When MgRhPdGa [F-43m] is calculated with r2SCAN+SOC, the unit cell volume (Z = 4) is 228.9 Å³ and the volume per atom is 14.30 Å³.
We ran DFT (r2SCAN) on Cd4Te3S [R3m] and found that its volume of the unit cell (hexagonal axes, 24 atoms) is 781.4 Å³.